Simulation summary

1. double perovskite Cs₂NaScCl₆: DFT (PBE) unit cell volume (Z = 4) 1211 Å³
2. rutile GeO₂: DFT (PBE) volume of the unit cell 59.31 Å³, number of formula units Z 2
3. BaAg₂TiSe₄ (#13): DFT (PBEsol) unit-cell volume (Z = 2) 454.6 Å³
4. RbC₄O₃N₂H₄Br (#14): DFT (r2SCAN) unit-cell volume 813.6 Å³, number of formula units Z 4
5. YBr₄O(ClO₂) (#7): r²SCAN+rVV10 unit cell volume 415.1 Å³, number of atoms in the cell 18
6. BaAs₂O₄ (#166): rVV10 cell volume (hexagonal axes) 365.2 Å³, number of formula units Z 3, volume per atom 17.39 Å³
7. Ni₃In₂Ge (#191): HISS unit cell volume 94.50 Å³, number of atoms in the cell 6
8. Ge₂STe (#8): SevenNet-l3i5 (machine-learned potential) unit cell volume 200.3 Å³, number of formula units Z 2
9. GaAl₂GeSiAs₃ (#160): DFT (r2SCAN) unit cell volume (hexagonal axes, Z = 3) 539.3 Å³
10. Ba₄Zn₂O (#129): DFT (PBEsol) unit cell volume 432.9 Å³, number of formula units Z 2
11. Ge₂B₂O₇ (#5): DFT (r2SCAN) volume of the unit cell (22 atoms) 259.2 Å³
12. Ni₉Pt₂Co (#123): EAM (force field) unit cell volume 135.2 Å³, number of formula units Z 1